DFT results

[r2SCAN meta-GGA] MnRh2S4 (Fd-3m): net magnetization = 0.0 Bohr magnetons per atom
[r2SCAN+rVV10] DyInI3Cl (P21/c) (remark: 4f moments left out): net magnetization = 0.0 Bohr magnetons per atom